When CsLaO2 (P63/mmc, No. 194) is calculated with r²SCAN, the cell volume is 169.2 Å³, the number of atoms in the cell is 8 and the volume per atom is 21.15 Å³.
When LaLuScAlO6 (R3, No. 146) is calculated with r²SCAN, the cell volume (hexagonal axes) is 382.0 Å³, the number of formula units Z is 3 and the volume per atom is 12.73 Å³.
When In3Ga2AlN6 (P3m1, No. 156) is calculated with PET-OMAD-S (machine-learned potential), the cell volume is 159.2 Å³, the number of atoms in the cell is 12 and the volume per atom is 13.27 Å³.
We ran r²SCAN on YNbON2 (P1, No. 1) and found that its cell volume (40 atoms) is 497.2 Å³ and its volume per atom is 12.43 Å³.